First-principles data

BaGaSbF (space group P4/nmm)
functional: r²SCAN+rVV10
luminous transmittance T<sub>lum</sub> for a 10 nm thin film: 40 %
spectral width of the indefinite-permittivity range: 0.87 eV
average interband ε₂ between 800 and 2500 nm: 0.46

SrCa<sub>2</sub>MgRh (space group P4/mmm)
functional: DFT (r2SCAN)
luminous transmittance T<sub>lum</sub> for a 10 nm thin film: 43 %
spectral width of the indefinite-permittivity range: 0.00 eV
average interband ε₂ between 800 and 2500 nm: 23